compound & symmetry & functional & result \\
\hline
CrRuP (chromium ruthenium phosphide) & Pnma, no. 62 & DFT (r2SCAN) & band gap pressure coefficient 6.6 meV/GPa; computed hydrostatic deformation potential of the gap (dE_g/dlnV) -1.23 eV; computed direct band gap deformation potential ∂E_g,dir/∂ln V -0.70 eV; d(log moment)/d(log volume) 1.08; bulk modulus under hydrostatic loading 186 GPa \\
AgAlSiSe4 & I-4, no. 82 & r2SCAN+rVV10 & band gap pressure coefficient 67.6 meV/GPa; computed hydrostatic deformation potential of the gap (dE_g/dlnV) -2.65 eV; bulk modulus under hydrostatic loading 39.2 GPa \\
C8H22Br2Si3 & C2/c, no. 15 & r2SCAN+rVV10 & band gap pressure coefficient -8.0 meV/GPa; computed hydrostatic deformation potential of the gap (dE_g/dlnV) 0.07 eV; computed direct band gap deformation potential ∂E_g,dir/∂ln V -0.01 eV; bulk modulus under hydrostatic loading 8.6 GPa \\
AlH2P3O10·2H2O & P2/c, no. 13 & r2SCAN+rVV10 & band gap pressure coefficient 112 meV/GPa; computed hydrostatic deformation potential of the gap (dE_g/dlnV) -3.78 eV; computed direct band gap deformation potential ∂E_g,dir/∂ln V -3.78 eV; bulk modulus under hydrostatic loading 33.9 GPa \\